compound	symmetry	functional	net moment per formula unit [μB]
Ac2MgSb4	Pccm	r²SCAN+rVV10	0.00